compound & space group & system & theory & computed band gap [eV] \\
\hline
PbCdSn$_2$Sb$_4$ (lead cadmium tin antimonide) & I-4, No. 82 & under biaxial strain of +1.6% in the (001) plane & HSE & 0.00 \\